At the Boltzmann equation in r2SCAN level, Ag₂CaGeS₄ [P4̄2m, #111] shows a fractional contribution of intermode tunnelling to κph at T = 300 K from the phonon Boltzmann equation in r2SCAN of 26.80 %, a max/min LTC anisotropy at 300 K (DFT-r2SCAN + BTE) of 1.36, a lowest principal lattice thermal conductivity at 300 K from the phonon Boltzmann equation with r2SCAN force constants of 0.58 W m⁻¹ K⁻¹, a mean fractional phonon linewidth at T = 300 K from r²SCAN Boltzmann transport calculations of 6.60 % and a directionally averaged lattice thermal conductivity κL at 300 K from the r2SCAN phonon BTE of 0.72 W m⁻¹ K⁻¹.
At the Boltzmann equation in r2SCAN level, ilmenite-type ZnTiO3 [R-3] shows a fractional contribution of intermode tunnelling to κph at T = 300 K from the phonon Boltzmann equation in r2SCAN of 9.24 %, a max/min LTC anisotropy at 300 K (DFT-r2SCAN + BTE) of 1.23, a lowest principal lattice thermal conductivity at 300 K from the phonon Boltzmann equation with r2SCAN force constants of 5.23 W m⁻¹ K⁻¹, a mean fractional phonon linewidth at T = 300 K from r²SCAN Boltzmann transport calculations of 3.19 % and an avg. lattice thermal conductivity (LTC) at 300 K with the r2SCAN meta-GGA of 6.04 W m⁻¹ K⁻¹.
According to Boltzmann equation in r2SCAN+rVV10, cristobalite-like GeSe₂ [I4̄2d, #122] has a fractional contribution of intermode tunnelling to κph at T = 300 K from the phonon Boltzmann equation in r2SCAN of 2.00 %, a max/min LTC anisotropy at 300 K (DFT-r2SCAN + BTE) of 1.57, a lowest principal lattice thermal conductivity at 300 K from the phonon Boltzmann equation with r2SCAN force constants of 3.02 W m⁻¹ K⁻¹, a mean fractional phonon linewidth at T = 300 K from r²SCAN Boltzmann transport calculations of 0.90 % and an average lattice thermal conductivity at 300 K (r2SCAN+rVV10) of 3.6 W m⁻¹ K⁻¹.
According to Boltzmann equation in r2SCAN, Ga₂Sr₃O₆ [I4/mmm, #139] has a fractional contribution of intermode tunnelling to κph at T = 300 K from the phonon Boltzmann equation in r2SCAN of 9.69 %, a maximum-to-minimum directional phonon thermal conductivity ratio at 300 K from the r²SCAN functional of 1.37, a κ_lat along the lowest-conductivity axis (T = 300 K, r²SCAN) of 4.52 W m⁻¹ K⁻¹, a mean phonon Γ/ω (r2SCAN, 300 K) of 3.0 % and a directionally averaged lattice thermal conductivity κL at 300 K from the r2SCAN phonon BTE of 5.64 W m⁻¹ K⁻¹.
According to Boltzmann equation in r2SCAN, InCd₃CuS₅ [P1, #1] has a fractional contribution of intermode tunnelling to κph at T = 300 K from the phonon Boltzmann equation in r2SCAN of 2.71 %, a max/min LTC anisotropy at 300 K (DFT-r2SCAN + BTE) of 1.17, a lowest principal lattice thermal conductivity at 300 K from the phonon Boltzmann equation with r2SCAN force constants of 5.76 W m⁻¹ K⁻¹, a mean fractional phonon linewidth at T = 300 K from r²SCAN Boltzmann transport calculations of 1.66 % and an avg. lattice thermal conductivity (LTC) at 300 K with the r2SCAN meta-GGA of 6.14 W m⁻¹ K⁻¹.
At the Boltzmann equation in r2SCAN level, Zn₂GeTe₄ [I4̄2m, #121] shows a fractional contribution of intermode tunnelling to κph at T = 300 K from the phonon Boltzmann equation in r2SCAN of 1.26 %, a maximum-to-minimum directional phonon thermal conductivity ratio at 300 K from the r²SCAN functional of 1.42, a κ_lat along the lowest-conductivity axis (T = 300 K, r²SCAN) of 3.96 W m⁻¹ K⁻¹, a mean phonon Γ/ω (r2SCAN, 300 K) of 1.1 % and a directionally averaged lattice thermal conductivity κL at 300 K from the r2SCAN phonon BTE of 4.52 W m⁻¹ K⁻¹.
At the Boltzmann equation in r2SCAN level, ZnInAlTe4 [I-4] shows a fractional contribution of intermode tunnelling to κph at T = 300 K from the phonon Boltzmann equation in r2SCAN of 0.94 %, a maximum-to-minimum directional phonon thermal conductivity ratio at 300 K from the r²SCAN functional of 1.18, a κ_lat along the lowest-conductivity axis (T = 300 K, r²SCAN) of 4.54 W m⁻¹ K⁻¹, a mean phonon Γ/ω (r2SCAN, 300 K) of 0.9 % and a directionally averaged lattice thermal conductivity κL at 300 K from the r2SCAN phonon BTE of 4.82 W m⁻¹ K⁻¹.
At the Boltzmann equation in r2SCAN+rVV10 level, CdGdCsTe₃ [Cmcm, #63] shows a fractional contribution of intermode tunnelling to κph at T = 300 K from the phonon Boltzmann equation in r2SCAN of 7.27 % and a mean fractional phonon linewidth at T = 300 K from r²SCAN Boltzmann transport calculations of 2.16 %.